Simulation summary

At the rev-vdW-DF2 level, SrRh3Ga2 [P6/mmm] shows a unit cell volume of 107.5 Å³ and a number of atoms in the cell of 6. At the SevenNet-l3i5 (machine-learned potential) level, HfZr3S8 [P-43m] shows a unit cell volume of 251.9 Å³ and a number of atoms in the cell of 12. According to DFT-PBEsol, CdZnSe2 [P3m1] has a unit cell volume of 101.0 Å³, a number of atoms in the cell of 4 and a volume per atom of 25.24 Å³. At the DFT-r2SCAN level, Al2Ru [P-3m1] shows a unit cell volume of 44.23 Å³ and a number of atoms in the cell of 3. According to rev-vdW-DF2, zinc-blende InN has a unit cell volume (Z = 4) of 129.4 Å³. According to PET-OMat-S (machine-learned potential), Al4N2PAs [R3m] has a unit cell volume (hexagonal axes, 24 atoms) of 376.2 Å³. According to DFT-PBE, Cs2KRhBr6 [P21/c] has a unit cell volume (Z = 2) of 738.8 Å³. According to SevenNet-0+D3(BJ) (machine-learned potential), RbLiMg3O4 [Cm] has a unit cell volume (18 atoms) of 228.9 Å³.